PET-OMat-S (machine-learned potential) run on Al3W8B (P422, No. 89) finished: transverse speed of sound in a polycrystal = 2.702 km/s, elastic Debye temperature = 366.4 K
DFT (PBEsol) run on TiAu2Cs2S4 (C222, No. 21) finished: transverse speed of sound in a polycrystal = 1.798 km/s, elastic Debye temperature = 200.5 K
PET-OMAD-S (machine-learned potential) run on In2CdSiAs2P2 (Fmm2, No. 42) finished: transverse speed of sound in a polycrystal = 2.487 km/s, elastic Debye temperature = 284.8 K